Simulation summary

We ran r2SCAN+D3(BJ) on SiTe2F5 [C2/m] and found that its cell volume V is 272.3 Å³ and its number of formula units Z is 2.

When ScRhB4 [Cmmm] is calculated with r2SCAN meta-GGA, the cell volume V is 226.8 Å³, the number of formula units Z is 4 and the volume per atom is 9.450 Å³.

We ran r2SCAN+rVV10 on Sr2CeNpS6 [P21/c, #14] and found that its cell volume V (20 atoms) is 524.8 Å³.

When Pd13S2 [P-1] is calculated with r2SCAN meta-GGA, the cell volume V is 230.7 Å³ and the number of formula units Z is 1.

When SrAlO3 [Pm-3m, #221] is calculated with DFT-LDA, the cell volume V is 52.71 Å³, the number of atoms in the cell is 5 and the volume per atom is 10.54 Å³.

When ScMg2Ni [Cmcm] is calculated with r2SCAN meta-GGA, the cell volume V (16 atoms) is 303.7 Å³.

We ran r2SCAN meta-GGA on tin selenide [F-43m, #216] and found that its cell volume V is 303.4 Å³, its number of formula units Z is 4 and its volume per atom is 37.92 Å³.

When barium nitride [R-3c, #167] is calculated with r2SCAN+rVV10, the cell volume V (hexagonal axes) is 778.8 Å³ and the number of formula units Z is 6.